ζ′-Au5Sn, applied [0001]–[1-100] shear of +3% by MS-PBEl => computed E_gap 0.00 eV; vs observed: unstrained Au5Sn (R32): band gap = 0 eV (a metal, no gap)
NbAu4, (0001) slab, parent-cubic {111} orientation, with a thickness of about 12 Å by HSE06 => computed E_gap 0.00 eV
Y5Mo2O12 (C2) by r2SCAN+U => computed E_gap 1.25 eV
V2Ru (I4/mmm) by r²SCAN => computed E_gap 0.00 eV
HfRh2Al5 (I4/mmm), (100) surface, d_slab = 8.1 Å by PBEsol => computed E_gap 0.00 eV
Na2YBiO4 (P2/m) by HSE06 => computed E_gap 3.22 eV
Pb3Ni2S5 (Cmmm) by BEEF-vdW => computed E_gap 0.00 eV
BaSr2ZnSi2O8 (P-3m1), under biaxial strain of -2.25% in the (11-20) plane, other dimensions fixed by DD-r2SCANH => computed E_gap 8.40 eV
Li3Cr2(CO3)2(PO4)2 (P1) by r2SCAN+U => computed E_gap 0.10 eV
Cs5Li3Al6TiF30 (Cm) by r²SCAN => computed E_gap 5.32 eV
PuO2(O2)·4H2O (C2/c) by HSE06 => computed E_gap 2.87 eV
MgTaPtAu (P4mm), 3:3 superlattice by HSE06 => computed E_gap 0.00 eV
Y3BC3 (P4/mmm) by HSE06 => computed E_gap 0.00 eV
cubic perovskite PbTiO3 by GW (G0W0 from r2SCAN) => computed E_gap 2.96 eV
Ba2PdO3 (Immm), (001) surface, d_slab = 6.6 Å by r²SCAN => computed E_gap 0.35 eV
Mn4AuC2As (P-6m2) by HSE06 => computed E_gap 0.00 eV